We ran r2SCAN+rVV10 on NSbSr₄Te (No. 63) and found that its vibrational free energy (50 K) is 24 meV/atom, its vibrational free energy (100 K) is 18 meV/atom, its vibrational free energy (200 K) is -8 meV/atom, its vibrational free energy (298 K) is -44 meV/atom, its vibrational free energy (600 K) is -201 meV/atom and its vibrational free energy (1000 K) is -468 meV/atom.
When Ba₂F₂O₉Ti₄ (No. 12) is calculated with DFT (r2SCAN), the vibrational free energy (50 K) is 63 meV/atom, the vibrational free energy (100 K) is 61 meV/atom, the vibrational free energy (200 K) is 52 meV/atom, the vibrational free energy (298 K) is 35 meV/atom, the vibrational free energy (600 K) is -55 meV/atom and the vibrational free energy (1000 K) is -229 meV/atom.
We ran DFT (r2SCAN) on calcium bismuth oxide (CaBiO₃) (No. 146) and found that its vibrational free energy (50 K) is 53 meV/atom, its vibrational free energy (100 K) is 51 meV/atom, its vibrational free energy (200 K) is 39 meV/atom, its vibrational free energy (298 K) is 19 meV/atom, its vibrational free energy (600 K) is -82 meV/atom and its vibrational free energy (1000 K) is -274 meV/atom.
When Cs₂NaBi intermetallic (No. 194) is calculated with r2SCAN+rVV10, the vibrational free energy (50 K) is 10 meV/atom, the vibrational free energy (100 K) is -2 meV/atom, the vibrational free energy (200 K) is -43 meV/atom, the vibrational free energy (298 K) is -95 meV/atom, the vibrational free energy (600 K) is -300 meV/atom and the vibrational free energy (1000 K) is -633 meV/atom.